First-principles data

Formula & Space group & System & Theory & Remark & Result \\
\hline
TlPuO₅As & C2/c, #15 & - & r²SCAN & - & site moments (Pu) 3.47 μB \\
TaNiIr & Cmcm & - & r²SCAN & - & nearest neighbours (Ni–Ni) 2.43 Å; nearest neighbours (Ni–Ir) 2.57 Å; nearest neighbours (Ta–Ir) 2.62 Å \\
Eu2Mo3O12 & Pba2 & - & r²SCAN & - & net moment 0.71 μB/atom \\
Cu₆La₃Ba₃O₁₄ & Fmm2, #42 & - & r²SCAN & - & electrons per atom (filled shells, Cu 3d) 9.2; band centre from the Fermi level (filled shells, Cu 3d) -2.96 eV; electrons per atom (filled shells, O 2p) 5.1; band centre from the Fermi level (filled shells, O 2p) -3.03 eV \\
irarsite (IrAsS) & P2₁3, #198 & - & r²SCAN & - & lowest optical phonon at the zone centre (negative if imaginary) 129.5 cm⁻¹; mean electronic relative permittivity 13.84; long-wavelength refractive index (mean over directions) 3.720; birefringence (extraordinary less ordinary index) 0.000 \\
Y₂SiTe & P4/mmm, #123 & - & HSEsol & without LO-TO splitting & top optical phonon 242 cm-1 \\
C₁₂H₁₀Cl₂N₂Zn & P1̄, #2 & - & r²SCAN+rVV10 & - & elastic constant (C45) -2.0 GPa; elastic constant (C46) 0.5 GPa; elastic constant (C56) -8.6 GPa \\
Ba2Pt6BSb & R-3m & neutral Ba interstitial, 30-atom cell, from the pure elements & r²SCAN+SOC & doubtful: it includes the strain energy of another functional's geometry & defect formation energy 1.29 eV \\
omega-phase titanium & - & - & r²SCAN & - & mean on site force constant (Ti) 112 N/m \\
BiPd₆Mg & P4/mmm, #123 & - & PBEsol+SOC & - & electron phonon coupling lambda 0.31; three lowest branches share of lambda 36 %; superconducting temperature 0.00 K; superconducting temperature anisotropic 0.00 K; Sommerfeld coefficient with phonon enhancement 17 mJ/(K² mol of formula units); states of both spins at Fermi level 0.69 per eV per atom \\
Zr6O2N & Pnnm & interstitial B & r²SCAN & - & binding energy of one added B atom 0.55 eV; volume that one added B atom takes up 6.8 Å³; change of the cell's net moment with one B atom added 0.00 μB \\
C₂HgN₂ & I4̄2d, #122 & at 1 GPa & HSE06+D3(BJ) & - & lowest optical phonon at the zone centre (negative if imaginary) 40.43 cm⁻¹ \\
InLa₄Ge₃ & Pmm2, #25 & - & r²SCAN & - & field gradient Vzz (In) 9.81 ×10²¹ V/m²; field gradient's asymmetry (In) 0.95; quadrupole coupling size (In) 183 MHz; highest NQR line (In) 28.2 MHz \\
Nb₄SiTe₄ & Pbam, #55 & - & r²SCAN+rVV10 & metallic, and in good metals electrons carry most of the heat & bulk over shear modulus 1.54; longitudinal sound speed 2.97 km/s; transverse sound speed 1.75 km/s; mean sound speed 1.94 km/s; Debye temperature 194 K; minimum lattice thermal conductivity 0.41 W/(m K) \\
Ni₃Fe₇ & C2/m, #12 & - & r²SCAN & - & log moment slope with log volume 0.46; hydrostatic bulk modulus 186 GPa \\
V₂AlC(0001) [P6₃/mmc] on ZrN(100) [Fm3̄m] & - & - & r²SCAN+rVV10 & - & work of separation 2.82 J/m²; shortest distance across 2.30 Å; contact potential 2.76 eV \\
Au₂Pt₈Ni & C2/m, #12 & - & r²SCAN & - & magnetisation 0.17 T; spin polarisation at Fermi level -9 % \\
K2PtRh2O6 & C2/m & - & r²SCAN & - & theoretical band gap 1.74 eV \\
TiVP₃O₁₂ & R3c, #161 & - & HSE & - & electronic permittivity 3.96; refractive index 1.99; birefringence 0.083; reflectance below the gap 0.110; electronic polarisability 26.4 Å³ per formula unit \\
P-6m2 MoP(0001) on P-3m1 Ge2As2Te5(0001) & - & - & r²SCAN+rVV10 & this method failed a lab check: work of separation & work of separation 2.88 J/m² \\
Na₂OHI & P2₁/m, #11 & - & r²SCAN & - & hole mass (along b) 0.26 m_e; hole mass (at 4° from the normal to the bc plane) 7.2 m_e; hole mass (at 4° from c) 14 m_e \\
CdPb₂S₂Se & Imm2, #44 & +1.5% shear strain between [001] and [100] & GW (G0W0@HSE06) & - & theoretical smallest direct gap 1.801 eV \\
V₂Ba₃Se₈ & R3̄m, #166 & - & r²SCAN+SOC & The undoped crystal's own electrons and holes change the coefficient by 10 μV/K or more up to 10¹⁸ per cm³ at 900 K, and the second set's often at heavier doping and lower temperature too. Those values hang on the gap, and on giving electrons and holes the same relaxation time. r2SCAN usually makes a gap too narrow. HSE06 gives these bands a gap of 1.50 eV & undoped Seebeck coefficient (a, 600 K) 680 μV/K; undoped Seebeck coefficient (a, 900 K) 483 μV/K \\
ZnCs₃I₅ & Pnma, #62 & - & r²SCAN+rVV10 & - & hole mass (along c) 1.5 m_e; hole mass (along a) 5.2 m_e; hole mass (along b) 7.4 m_e \\